DFT results

Q: What does PBEsol+DMFT give for a (100)-oriented surface of orthorhombic Ti2ZnAl3 (Cmmm) (3.8 Å film)?
A: The Sommerfeld parameter γ is 21.000 mJ/(mol K²).

Q: What does PBEsol+DMFT give for tetragonal TiPt2In (P4/mmm) (on the lattice of ScPt2In)?
A: The Sommerfeld parameter γ is 8.404 mJ/(mol K²).

Q: What does PBEsol+DMFT give for gamma′-TaCo3 (+1.5% biaxial strain in the (001) plane)?
A: The Sommerfeld parameter γ is 12.456 mJ/(mol K²).

Task: estimate the r2SCAN+rVV10 result for monoclinic SbS2 (C2/m).
Answer: C_V at 50 K 22.8 J/(mol K), C_V at 100 K 44.4 J/(mol K), C_V at 200 K 62.7 J/(mol K), C_V at 298 K 68.7 J/(mol K), C_V at 600 K 73.2 J/(mol K) and C_V at 1000 K 74.1 J/(mol K)

Q: What does PBEsol+DMFT give for hexagonal NiAu2Sn2 (P-6m2)?
A: The Sommerfeld parameter γ is 4.555 mJ/(mol K²).

Task: estimate the DFT-r2SCAN result for cubic GdB6 (gadolinium hexaboride) (Pm-3m).
Answer: E_above_hull 0.0 meV/atom, cohesive energy of the solid 6.38 eV per atom, DOS at E_F 0.15 per eV per atom, γ_bare 2.52 mJ/(mol K²) and ρ_calc 5.35 g/cm³
As measured, it has a density of 5.31 g/cm³ (nominal MB6, borothermal reduction, pycnometry).

Q: What does DFT-r2SCAN give for monoclinic Zr3Ti2Al4 (C2/m)?
A: The E_above_hull is 98 meV/atom, the cohesive energy of the solid is 4.91 eV per atom, the DOS at E_F is 0.52 per eV per atom, the γ_bare is 10.98 mJ/(mol K²) and the ρ_calc is 4.69 g/cm³.

Task: estimate the PBEsol+DMFT result for TiAg3 (P63/mmc) (+2% biaxial strain in the (0001) plane, other dimensions held).
Answer: Sommerfeld parameter γ 21.276 mJ/(mol K²)

Task: estimate the DFT-r2SCAN result for orthorhombic Ta6CrRu5 (Cmmm).
Answer: E_above_hull 52 meV/atom, cohesive energy of the solid 7.22 eV per atom, DOS at E_F 0.87 per eV per atom, γ_bare 24.6 mJ/(mol K²), ρ_calc 14.66 g/cm³ and energy of formation including the spin-orbit interaction -0.341 eV per atom

Q: What does PBEsol+DMFT give for BaMg2LaFe (P4/mmm) (+1% biaxial strain in the (001) plane)?
A: The Sommerfeld parameter γ is 13.425 mJ/(mol K²).

Q: What does DFT-PBEsol give for trigonal MgCd2Se3 (P-3m1)?
A: The entropy at 298.15 K is 252.00 J/(mol K).

Q: What does DFT-r2SCAN give for t-zirconium dioxide (ZrO2) (at 10 GPa)?
A: The entropy at 298.15 K is 49.59 J/(mol K).
In the lab, ZrO2 (baddeleyite, P21/c) at ambient pressure shows a standard entropy of 50.4 J/(mol K).

Task: estimate the r2SCAN+rVV10 result for C18H16MnN5O4 (P-1).
Answer: C_V at 50 K 75 J/(mol K), C_V at 100 K 163 J/(mol K), C_V at 200 K 290 J/(mol K), C_V at 298 K 405 J/(mol K), C_V at 600 K 686 J/(mol K) and C_V at 1000 K 867 J/(mol K)

Task: estimate the DFT-r2SCAN result for cubic TaNi4Rh (F-43m).
Answer: E_above_hull 3 meV/atom, cohesive energy of the solid 5.63 eV per atom, DOS at E_F 0.72 per eV per atom, γ_bare 10.14 mJ/(mol K²), ρ_calc 12 g/cm³ and energy of formation including the spin-orbit interaction -0.296 eV per atom

Task: estimate the DFT-r2SCAN result for tetragonal Hf2NbZn3 (P4/mmm).
Answer: E_above_hull 90 meV/atom, cohesive energy of the solid 4.07 eV per atom, DOS at E_F 0.30 per eV per atom, γ_bare 4.26 mJ/(mol K²), ρ_calc 10.45 g/cm³ and energy of formation including the spin-orbit interaction -0.138 eV per atom

Q: What does DFT-r2SCAN give for BaPd4In6 (I-42m)?
A: The E_above_hull is 40 meV/atom, the cohesive energy of the solid is 3.55 eV per atom, the DOS at E_F is 0.56 per eV per atom, the γ_bare is 14.6 mJ/(mol K²) and the ρ_calc is 8.21 g/cm³.

Task: estimate the PBEsol+DMFT result for cubic NbRuCoTi (F-43m) (remark: not the ground state).
Answer: Sommerfeld parameter γ 32.756 mJ/(mol K²)

Task: estimate the PBEsol+DMFT result for an ultrathin sheet of monoclinic PdCuBr6 (C2/m) (2 layers).
Answer: Sommerfeld parameter γ 21.592 mJ/(mol K²)

Task: estimate the r2SCAN+rVV10 result for orthorhombic Eu5Cd2Sb5F (Cmcm).
Answer: E_above_hull 0.0 meV/atom, cohesive energy of the solid 3.66 eV per atom, DOS at E_F 0.33 per eV per atom, γ_bare 10.3 mJ/(mol K²), ρ_calc 7.32 g/cm³ and energy of formation including the spin-orbit interaction -1.396 eV per atom

Task: estimate the DFT-r2SCAN result for rhombohedral La3Pt8Zn (R3m).
Answer: E_above_hull 35 meV/atom, cohesive energy of the solid 5.91 eV per atom, DOS at E_F 0.41 per eV per atom, γ_bare 11.6 mJ/(mol K²), ρ_calc 14.58 g/cm³ and energy of formation including the spin-orbit interaction -0.992 eV per atom

Task: estimate the PBEsol+DMFT result for V3Pd2 (I4/mmm).
Answer: Sommerfeld parameter γ 13.960 mJ/(mol K²)

Task: estimate the DFT-r2SCAN result for ScMgZn4 (P6/mmm).
Answer: E_above_hull 0.0 meV/atom, cohesive energy of the solid 2.23 eV per atom, DOS at E_F 0.47 per eV per atom, γ_bare 6.60 mJ/(mol K²) and ρ_calc 5.45 g/cm³

Q: What does DFT-r2SCAN give for FeSn alloyed with Ag at 6 of 12 Fe positions and Zn at 1 of 12 Sn positions (remark: it fails the test of stability)?
A: The excess volume relative to the pure elements is -0.358 %, the heat of formation (ΔH_form) is 0.0791 eV/atom and the reaction energy for formation from competing phases is 0.085 eV/atom.

Q: What does PBEsol+DMFT give for tetragonal Rh2Ni3 (I4/mmm)?
A: The Sommerfeld parameter γ is 40.340 mJ/(mol K²).